DFT results

At the r²SCAN level, CaCo2GeC (space group Cmcm) shows an average volume per atom of 13.6 Å³ per atom. At the r2SCAN+U shifted to the HSE06 gap level, NaCa<sub>2</sub>VF<sub>8</sub> (space group No. 65) shows a direct optical absorption onset E<sub>onset</sub> at 1 μm⁻¹ of 6.90 eV, a theoretical E<sub>onset</sub> − E<sub>g</sub> of 3.27 eV, a direct optical absorption onset E<sub>onset</sub> at 10 μm⁻¹ of 7.80 eV, an α<sub>dir</sub>(589 nm) of 0.00 per μm and a theoretical maximum power conversion efficiency of a 0.5 μm thick solar cell from direct absorption of 0.0 %. According to r2SCAN+rVV10, amorphous hafnium titanium strontium oxide (Ti/(Hf+Ti+Sr) = 0.32, Sr/(Hf+Ti+Sr) = 0.17) (remark: a learned potential made the glass) has a density of 6.863 g/cm3, a Young's modulus (Y) of 109 GPa, a ⟨CN_cation⟩ of 6.28, a bond length averaged over all bonds of 2.157 Å and an energy of formation ΔE<sub>f</sub> of -3.57 eV atom⁻¹. According to r²SCAN, Ba4AgIn (space group C2/c) has a μ_0M_s of 0.003 T.